We ran DFT-LDA on a slab cut parallel to the (100) plane of thorium diantimonide (ThSb2) (thickness ~9 Å, P replacing the outermost Sb atoms) and found that its WF is 4.68 eV. When the (100) surface of Sr2CuO2Br2 [I4/mmm] (4.0 Å film) is calculated with DFT-LDA, the WF is 5.35 eV. We ran GGA-PBE on the (112) surface of La3Sn [I4/mmm] and found that its WF is 3.09 eV. In the lab, VO2 (P21/c) shows a work function of 4.81 eV. When the (100) surface of rutile VO2 [P42/mnm] (9.2 Å film) is calculated with vdW-DF-cx, the WF is 5.75 eV. Experiment gives Pb (Fm-3m) a work function of 4.1 eV (photoelectric). When the (10-11) hcp elemental lead surface [P6_3/mmc] is calculated with r2SCAN meta-GGA, the WF is 3.95 eV. We ran MS2 on a 2D slab of ReMoWS6 (uniaxial strain ε_yy = +2.4%, y in-plane and ⊥ shortest lattice vector) and found that its WF is 4.50 eV. When the (110) CdAuNb4 surface [Cmmm] is calculated with r2SCAN meta-GGA, the WF is 4.00 eV. We ran GGA-PBE on the (111) L12 Ni3Ge surface [Pm-3m] (spin polarisation off) and found that its WF is 4.89 eV. When a slab cut parallel to the (001) plane of Pt2Mo (~12 Å thick) is calculated with SCAN, the WF is 5.56 eV. When the (321) AlTi5Sb2 surface [I4/mcm] is calculated with r2SCAN meta-GGA, the WF is 4.12 eV. When the (100) surface of HfZrC [Pmn21] (5.0 Å film) is calculated with r2SCAN meta-GGA, the WF is 3.26 eV. We ran rev-vdW-DF2 on a 2D slab of NiSO (bilayer, one layer rotated by 180°, O directly above S) (remark: doubtful) and found that its WF is 5.63 eV. When the (100) IrBaGe3 surface [I4mm] is calculated with r2SCAN+rVV10, the WF is 3.67 eV. We ran r2SCAN meta-GGA on the (103) Pd2AcSi2 surface [I4/mmm] and found that its WF is 3.47 eV. We ran GGA-PBEsol on the (001) Ta3Ge4Si2 surface [C2] (20.0 Å thick) and found that its WF is 4.37 eV. When the (10-10) surface of LiC6 [P6/mmm] (11.2 Å film) is calculated with GGA-PBEsol, the WF is 5.51 eV.